DFT results

GGA-PBE run on Rh₃Hf in Pm3̄m, #221 finished: unit cell volume (4 atoms) = 61.44 Å³
GGA-PBEsol run on B₂PSb in R3m, #160 finished: conventional cell volume (hexagonal axes) = 351.0 Å³, number of formula units Z = 6